DFT results

With DFT (r2SCAN), we obtain for Ni4IrZn5 [P4/mmm] a volume of the unit cell of 119.8 Å³ and a number of atoms in the cell of 10.
Calculations on HfTi2N2O [I4mm] with DFT (PBE) yield a unit cell volume (Z = 2) of 127.6 Å³.
Calculations on BaRh2SiS6 [P-1] with hybrid DFT (HSE06) yield a volume of the unit cell of 446.6 Å³ and a number of atoms in the cell of 20.
Calculations on CoCrO6Y2 [R-3] with hybrid DFT (HSE06) yield a unit cell volume (hexagonal axes) of 313.3 Å³ and a number of formula units Z of 3.